First-principles data

When monoclinic BaPtBi [C2/m] is calculated with r²SCAN+rVV10, the real part ε1 of the complex permittivity for 633 nm light is 3.0 and the Im(ε) at 633 nm is 13.